With DFT-r2SCAN, we obtain for a random substitutional alloy of FeNiMnAl in I4/mmm, No. 139 an average Fe–Fe nearest-neighbor distance of 2.80 Å, an average Fe–Ni nearest-neighbor distance of 2.99 Å, an average Fe–Mn nearest-neighbor distance of 2.55 Å, an average Fe–Al nearest-neighbor distance of 2.55 Å, an average Ni–Ni nearest-neighbor distance of 2.89 Å and an average Ni–Mn nearest-neighbor distance of 2.50 Å.